* ZnTe (P6422, No. 181): r²SCAN+rVV10 energy above the convex hull 141 meV atom⁻¹, cohesive energy 2.49 eV atom⁻¹, density 6.29 g/cm³, ΔHf (incl. SOC) -0.385 eV atom⁻¹ [observed: ZnTe (F-43m): density 5.64 g/cm³ (300 K), formation enthalpy -117.57 kJ/mol; ZnTe (ZnS type, F-43m): cohesive energy 109 kcal/mol, or 2.36 eV per atom (atomization enthalpy at 298 K, thermochemical cycle)]
* N-Nb2O5, negative charge carriers (e⁻): HSE06 with spin–orbit coupling (PF/τ)_max (300 K) 3.8 ×10¹⁰ W/(m K² s), (PF/τ)_max (600 K) 7.9 ×10¹⁰ W/(m K² s), (PF/τ)_max (900 K) 12 ×10¹⁰ W/(m K² s)
* InMg2AgSe4 (Cm, No. 8), negative charge carriers (e⁻): r²SCAN with spin–orbit coupling (remark: The undoped crystal's own electrons and holes change the coefficient by 10 μV/K or more up to 10¹⁸ per cm³ at 900 K, and the second set's often at heavier doping and lower temperature too. Those values hang on the gap, and on giving electrons and holes the same relaxation time. r2SCAN usually makes a gap too narrow. HSE06 gives these bands a gap of 1.15 eV) Seebeck coefficient S at T = 900 K and doping concentration 1e+18 cm⁻³ -280 μV K⁻¹, Seebeck coefficient S at T = 900 K and doping concentration 1e+19 cm⁻³ -220 μV K⁻¹, Seebeck coefficient S at T = 900 K and doping concentration 1e+20 cm⁻³ -87 μV K⁻¹
* Pb3SbTe2 (I4/mmm, No. 139): r²SCAN+rVV10 total magnetic moment per atom 0.00 Bohr magnetons per atom
* Pd4MnB (Cmmm, No. 65): r²SCAN largest local moment 4.35 μ_B, magnetization 0.00 T, abs((N_↑ − N_↓)/(N_↑ + N_↓)) at EF 0.00 %, magnetic energy difference ΔE = E_other − EFM (lowest-energy other order) -14 meV per magnetic atom
* B2 HfRu (Pm-3m, No. 221): GGA-PBEsol average DOS within approximately ±0.4 eV of the Fermi level 0.278 states/eV per atom, G_VRH 106.2 GPa, Young's modulus (Voigt–Reuss–Hill average) 273.8 GPa, elastic stiffness constant C11 408.9 GPa, elastic stiffness constant C12 119.5 GPa, elastic stiffness constant C44 86.25 GPa
* ScLiO2 (I41/amd, No. 141): AFQMC on cohesion (with the RPA's size correction) AFQMC cohesive energy 6.03 eV atom⁻¹, fraction of the cohesive energy due to electron correlation 31 %
* CaMnF6 (R-3): r²SCAN+U site-projected magnetic moment of Mn 2.49 μ_B
* Ho2Au3 (I4/mmm): r²SCAN (remark: 4f levels left out) calculated energy band gap 0.00 eV
* CuRhHf4 (P4/mmm, No. 123): LDA atomic volume 17.6 A^3/atom
* wurtzite CdSe, hafnium on the cadmium site: r²SCAN+rVV10 with HSE06 band edges (remark: further charges may be stable) (2+/+) double donor level above the valence band 1.52 eV, (2+/+) double donor level below the conduction band 0.07 eV, (+/0) donor level above the valence band 1.57 eV, (+/0) donor level below the conduction band 0.02 eV
* Cu2KH3P2O8F2 (C2/m, No. 12): r²SCAN n-type DOS effective mass 23 mₑ, effective density of states at the conduction band edge at room temperature 2.7e+21 per cm³, gap to the next-higher conduction band in the same spin channel 2.82 eV, effective mass (holes) 6.5 mₑ, density of states effective mass of holes 8.1 mₑ, NV (300 K) 5.8e+20 per cm³